{"compound": "Sr4Si2O7F2", "space_group": "P21/c", "method": "r²SCAN shifted to the HSE06 gap", "refractive index at long wavelengths": 1.60, "electronic permittivity": 2.55, "refractive index at 589 nm": 1.61, "birefringence at long wavelengths": 0.007, "birefringence at 589 nm": 0.008, "Abbe number": 67}
{"compound": "ScAl3N4", "space_group": "Amm2", "method": "GGA-PBEsol", "remark": "doubtful: the cell and its end members may not have kept one structure", "energy of mixing from AlN and ScN in the P42/mnm structure [meV/atom]": 65.92}
{"compound": "TaFe3Ra3Si2O14", "space_group": "P321", "method": "r²SCAN+U", "energy above hull [meV/atom]": 0.0, "density [g/cm³]": 6.23, "formation energy with spin-orbit coupling [eV/atom]": -2.773}
{"compound": "Ca6S5Se", "space_group": "C2/m", "system": "-2% uniaxial strain along [100]", "method": "GGA-PBEsol", "energy relative to the unstrained cell [meV/atom]": 2.616, "uniaxial stress, positive in tension [GPa]": -1.826}
{"compound": "Pd2AuTl", "space_group": "P42/mmc", "method": "PET-MAD-S 1.6 (machine-learned potential)", "remark": "doubtful: it relaxed to a cell whose proportions differ from the given one's by over 8%", "energy of formation [eV/atom]": -0.18}
{"compound": "2H-WSe2", "space_group": "P63/mmc", "system": "interstitial H", "method": "HSE", "remark": "shallow levels aren't counted", "highest stable charge [e]": 1, "lowest stable charge [e]": 0}
{"compound": "Pt2NiCo", "space_group": "P4/mmm", "method": "r²SCAN", "shear modulus [GPa]": 108, "Young's modulus [GPa]": 279, "Poisson ratio": 0.29, "density [g/cm³]": 15.8, "hydrostatic bulk modulus [GPa]": 226, "universal anisotropy index": 0.55}
{"compound": "Ca2ZnSbAs", "space_group": "P21/m", "method": "r²SCAN+rVV10", "remark": "without LO-TO splitting", "top optical phonon [cm-1]": 279}
{"compound": "Np3HgK4O12", "space_group": "Im-3m", "method": "r²SCAN+U", "mean Bader charge (K) [e]": 0.87, "mean Bader charge (Hg) [e]": 1.19, "mean Bader charge (Np) [e]": 2.82, "mean Bader charge (O) [e]": -1.09}
{"compound": "Ga2TeSe2", "space_group": "I41md", "method": "r²SCAN+rVV10", "density [g/cm³]": 4.98, "energy above competing phases [meV/atom]": -10, "cohesive energy [eV/atom]": 3.38}
{"compound": "ordered Mg0.5Hg0.5Te", "space_group": "I-42d", "system": "(1 1 0)-oriented surface", "method": "r²SCAN", "surface ionization energy [eV]": 5.61}
{"compound": "BiLuSr2O6", "space_group": "P21/c", "method": "r²SCAN", "electron Frohlich coupling": 2.02, "electron polaron binding [meV]": 114, "electron polaron mass [m_e]": 0.77, "hole Frohlich coupling": 3.94, "hole polaron binding [meV]": 231, "mean longitudinal polar phonon [meV]": 55}
{"compound": "Pt7Li3", "space_group": "C2/m", "method": "PET-OMat-S (machine-learned potential)", "bulk modulus [GPa]": 162}
{"compound": "Cd5(BO3)3Cl", "space_group": "Cm", "method": "r²SCAN", "remark": "signs depend on the cell's orientation", "piezoelectric stress coefficient (e11) [C/m²]": 0.45, "piezoelectric stress coefficient (e12) [C/m²]": 0.67, "piezoelectric stress coefficient (e13) [C/m²]": -0.08, "piezoelectric stress coefficient (e15) [C/m²]": -0.05, "piezoelectric stress coefficient (e24) [C/m²]": 0.15, "piezoelectric stress coefficient (e26) [C/m²]": 0.32}
{"compound": "BiAgCa4", "space_group": "C2/c", "method": "r²SCAN", "energy of formation [eV/atom]": -0.49}
{"compound": "ZrCaGeO5", "space_group": "P-1", "system": "(1 1 0)-oriented surface", "method": "r²SCAN", "surface ionization energy [eV]": 6.77}
{"compound": "ordered ZnTe0.5S0.5", "space_group": "I-42d", "method": "a thermal average over PBEsol's bands (fitted to HSE06's)", "electrons' conductivity mass on HSE06's bands [mₑ]": 0.164}
{"compound": "NbLiO2", "space_group": "P63/mmc", "method": "HSE", "calculated band gap [eV]": 2.44}
{"compound": "ThRu2P2", "space_group": "P3221", "method": "r²SCAN", "density [g/cm³]": 9.25, "energy above competing phases [meV/atom]": 21, "cohesive energy [eV/atom]": 6.18}
{"compound": "Ga2Te5", "space_group": "I4/m", "system": "(1 0 1)-oriented surface, 15.4 Å film", "method": "HSE", "surface electron affinity [eV]": 4.10}
{"compound": "Bi3Se4Br", "space_group": "C2/m", "system": "at 300 K", "method": "r²SCAN+rVV10", "lattice thermal conductivity within one 100 nm grain (a) [W/(m K)]": 0.42, "lattice thermal conductivity within one 100 nm grain (b) [W/(m K)]": 1.2, "lattice thermal conductivity within one 100 nm grain (c) [W/(m K)]": 0.49}
{"compound": "2H-TaS2", "system": "(0001)-oriented surface", "method": "r²SCAN+rVV10", "surface energy [J/m2]": 0.19}
{"compound": "Sc4In3Al", "space_group": "P4/mmm", "method": "r²SCAN", "volume [Å³/atom]": 21.5}
{"compound": "In2MgCu2S5", "space_group": "Cm", "method": "r²SCAN with spin–orbit coupling", "valence spin splitting [meV]": 0.00, "valence spin splitting coefficient α [eV Å]": 0.09, "conduction spin splitting [meV]": 0.00, "conduction spin splitting coefficient α [eV Å]": 0.06}
{"compound": "TaVB4", "space_group": "Pmma", "method": "r²SCAN", "volume [Å³/atom]": 8.5}
{"compound": "Al4NiYGe2", "space_group": "R-3m", "system": "(0001)-oriented surface, a half layer of Y termination above Ge", "method": "r²SCAN", "outer atoms move out from slab middle (Y) [Å]": -0.40}
{"compound": "SnCsSeS2", "space_group": "P-1", "method": "r²SCAN+rVV10 shifted to the HSE06 gap", "calculated onset above band gap [eV]": 0.27, "onset of direct absorption at 10 per μm [eV]": 3.20, "direct absorption at 589 nm [per μm]": 0.00, "efficiency of an ideal solar cell 0.5 μm thick by direct absorption [%]": 7.2}
{"compound": "AuCe2P2O", "space_group": "P-1", "method": "r²SCAN", "energy of formation [eV/atom]": -1.90}
{"compound": "TcCs2I2Br4", "space_group": "I4/mmm", "method": "r²SCAN with spin–orbit coupling", "orbital moments (spins along c, Br) [μB]": 0.001, "orbital moments (spins along a, Br) [μB]": 0.003}
{"compound": "Ga2Sr3As4", "space_group": "C2/c", "system": "at 300 K", "method": "r²SCAN+rVV10", "frequency below which heat is carried (50%) [cm-1]": 37, "frequency below which heat is carried (90%) [cm-1]": 105}
{"compound": "AlBaF5", "space_group": "C2/c", "method": "r²SCAN with spin–orbit coupling", "valence spin splitting [meV]": 0.00, "valence spin splitting coefficient α [eV Å]": 0.00, "conduction spin splitting [meV]": 0.00, "conduction spin splitting coefficient α [eV Å]": 0.00}
{"compound": "BiYCaSrO6", "space_group": "P-1", "method": "r²SCAN", "electron Frohlich coupling": 2.62, "electron polaron binding [meV]": 148, "electron polaron mass [m_e]": 1.2, "mean longitudinal polar phonon [meV]": 54}